SnMn3 (P6_3/mmc) by HSEsol (remark: in its own antiferromagnetic order) → total spin moment per formula unit 0.00 μB
CoCs3O3I (P-1) by r²SCAN+U+rVV10 → total spin moment per formula unit 0.00 μB
RbSbPF9 (R3m) by r2SCAN → total spin moment per formula unit 0.00 μB
sodium hafnate (C2/m) by HSE06 → total spin moment per formula unit 0.00 μB
CuCl3 (C2/m) by r²SCAN+D4 → total spin moment per formula unit 0.00 μB
GaMn6Ge (I-4m2) by PBEsol (remark: the magnetic order is undecided) → total spin moment per formula unit 0.00 μB
Ti2NiMnO6 (R3) by PBE (remark: other calculations of this phase find no net moment) → total spin moment per formula unit 3.0 μB
IrCoHf2 (Fm-3m) by r2SCAN → total spin moment per formula unit 0.00 μB
ZnMg3Se4 (I-42m) by r2SCAN → total spin moment per formula unit 0.00 μB
Zn8Ni2Li3 (I-43m) by r2SCAN → total spin moment per formula unit 0.00 μB
TaMnNi (Imma) by r2SCAN → total spin moment per formula unit 0.00 μB
Al2TaCo3 (Cm) by PBEsol → total spin moment per formula unit 0.48 μB
HgICl (Pmmn) by rev-vdW-DF2 → total spin moment per formula unit 0.00 μB
Zn4Rh2Pr (I4/mmm) by r2SCAN (remark: 4f moments left out) → total spin moment per formula unit 0.00 μB
SrY3HfN5 (C2/c) by r2SCAN → total spin moment per formula unit 0.00 μB
Al2MgSiAs4 (Pmc2_1) by r2SCAN → total spin moment per formula unit 0.00 μB
Ta3CuO8 (P-62m) by r²SCANh → total spin moment per formula unit 0.00 μB
Ga5AlCo4Ir2 (I4/mmm) by HSE03 (remark: another spin order may be lower) → total spin moment per formula unit 4.17 μB
GaHf (Pnma) by r2SCAN → total spin moment per formula unit 0.00 μB
Be2Ir2Th (I4/mmm) by PBEsol → total spin moment per formula unit 0.00 μB
Sc5CoGa4 (P4/mmm) by HSE06 → total spin moment per formula unit 0.77 μB
Ba2KH2I3 (I4mm) by r2SCAN → total spin moment per formula unit 0.00 μB
B2 NiMn (Pm-3m) by PBEsol → total spin moment per formula unit 4.29 μB
V2MgO4 (I4_1/amd) by HSE06 → total spin moment per formula unit 0.00 μB
iron(III) fluoride (C2) by r²SCAN+U → total spin moment per formula unit 0.00 μB
Ga12La5SrBa2 (Pmm2) by r²SCAN+rVV10 → total spin moment per formula unit 0.99 μB
In2GaAlAs4 (I-4) by r2SCAN → total spin moment per formula unit 0.00 μB
PbCoZrLi (P4_222) by r²SCAN+rVV10 (remark: another spin order may be lower) → total spin moment per formula unit 0.87 μB
Mn2Rh2SbBi3 (Pm) by r2SCAN → total spin moment per formula unit 0.00 μB
Pb2HfTiO6 (I4mm) by r2SCAN → total spin moment per formula unit 0.00 μB
CdI2-type magnesium iodide (P-3m1) by HSE06+D3 → total spin moment per formula unit 0.00 μB
CaAl3BO7 (P21/c) by HSE06 → total spin moment per formula unit 0.00 μB